First-principles data

r²SCAN+U gives Zn2MnO4 (P4_322) (at a temperature of 300 K) a lattice thermal conductivity (a) of 12 W/(m K), a lattice thermal conductivity (b) of 12 W/(m K) and a lattice thermal conductivity (c) of 13 W/(m K). r²SCAN+rVV10 gives KOsCl6 (C2/c) a nearest neighbours (Os–Cl) of 2.30 Å and a nearest neighbours (K–Cl) of 3.18 Å. DFT (r2SCAN) gives Nb2MnSi2 (C2/m) a largest spin moment within a sphere of 2.31 μB. DFT (r2SCAN) predicts that V2MoSi (Ama2) (remark: doubtful) has a phonon-limited resistivity at 300 K of 98 μΩ cm.